First-principles data

formula, space group, method, plasma energy [eV], RMS Fermi velocity [×10⁵ m/s], ρλ [×10⁻¹⁶ Ω m²], lowest Drude plasma frequency [eV], maximum plasma frequency [eV], ρ_0λ along the best axis [×10⁻¹⁶ Ω m²]
CaS₈Ti₄, R3̄m, r2SCAN meta-GGA, 1.81, 2.72, 42.7, 1.64, 2.13, 31.7